First-principles data

Al2Pt5Sr [Immm] by r2SCAN → Al quadrupolar coupling magnitude 7.07 MHz, highest zero-field quadrupole resonance frequency of the Al nuclei 1.89 MHz
Pd2La2O5 [P4_2/m] by r2SCAN → B/G 2.53, longitudinal sound velocity 5.42 km/s, transverse elastic wave velocity v_t 2.76 km/s, average elastic wave velocity v_m 3.09 km/s, Debye temperature θ_D 381 K, minimum phonon thermal conductivity 1.0 W/m·K